DFT results

Formula & Symmetry & Theory & Frequency of the lowest Γ-point optical mode (negative values denote imaginary frequencies) [cm-1] \\
\hline
CHfSiTi & Pmn2$_1$, No. 31 & GGA-PBEsol & 78.35 \\